First-principles data

Within DFT-PBEsol, Mn₆BSiGe (space group P-6, No. 174) (remark: another spin order may be lower) is found to have a total magnetic moment of 7.12 μB/formula unit.
CeCrTiO6 (space group P42nm) was studied in r2SCAN+U, where its total magnetic moment equals 2.00 μB/formula unit.
Within DFT-PBE, CoPt₂Ni₉ intermetallic (space group Cmmm, No. 65) (remark: another spin order may be lower) is found to have a total magnetic moment of 8.59 μB/formula unit.
NbW₃Co₈ intermetallic (space group P-4m2, No. 115) was studied in HSE12 (remark: another spin order may be lower), where its total magnetic moment equals 19.18 μB/formula unit.
Ti₂MnAl intermetallic (space group P4/mmm, No. 123) was studied in DFT-r2SCAN, where its total magnetic moment equals 0.00 μB/formula unit.
Within r2SCANh, 1T-CrTe2 (space group P-3m1) (remark: in its own antiferromagnetic order) is found to have a total magnetic moment of 0.00 μB/formula unit.
Li5CrCl8 (space group Cmmm) was studied in r2SCAN+U (remark: the magnetic order is undecided), where its total magnetic moment equals 3.00 μB/formula unit.
CuVSSe (space group Pmm2, No. 25) was studied in PBE+U (remark: another spin order may be lower), where its total magnetic moment equals 2.00 μB/formula unit.
Within DFT-r2SCAN, calcium iridium germanide (CaIrGe) (space group Pnma, No. 62) is found to have a total magnetic moment of 0.00 μB/formula unit.
Within DFT-r2SCAN, samarium nickel antimonide (SmNiSb) (space group P6₃/mmc, No. 194) (remark: 4f moments left out) is found to have a total magnetic moment of 0.00 μB/formula unit.
Al2IrCrO8 (space group Cmmm) was studied in DFT-HSE06 (remark: another spin order may be lower), where its total magnetic moment equals 3.0 μB/formula unit.
Within DFT-r2SCAN, B₄CS₄ (space group I-4, No. 82) is found to have a total magnetic moment of 0.00 μB/formula unit.
Within PBE0, scheelite-type CaMoO₄ is found to have a total magnetic moment of 0.00 μB/formula unit.
lithium lead chromium oxide (Li₂PbCrO₄) (space group I-42m, No. 121) was studied in LC-ωPBE (remark: another spin order may be lower), where its total magnetic moment equals 2.0 μB/formula unit.
Sc2Si2N4Se (space group R-3) was studied in r2SCAN+rVV10, where its total magnetic moment equals 0.00 μB/formula unit.
bismuth molybdenum oxide (BiMoO₄) (space group C2/c, No. 15) was studied in DFT-r2SCAN, where its total magnetic moment equals 0.89 μB/formula unit.